Computed values

According to DFT-r2SCAN, Zr6C2ON3 (C2/m) has a T_lum (film thickness 10 nm) of 58 %, an energy width ΔE of the hyperbolic window of 0.00 eV and a mean interband ε″ (800–2500 nm) of 45.
At the DFT-r2SCAN level, ScAg8Al4 (I4/mmm) shows a R(450 nm) of 52 %, a R(550 nm) of 54 %, a R(633 nm) of 58 % and a R(650 nm) of 60 %.